[r2SCAN+rVV10] Sb3AsS6 (space group Pmc21): binding energy of the lowest excitonic state corrected for screening by lattice polarisation = 0.00307 eV, ground-state exciton radius with lattice screening = 40.5 Å, phonon energy ħω below which 90% of the lattice screening arises = 39 meV, proportion of the lowest exciton's binding energy removed by lattice screening, whether it is direct or indirect = 92 %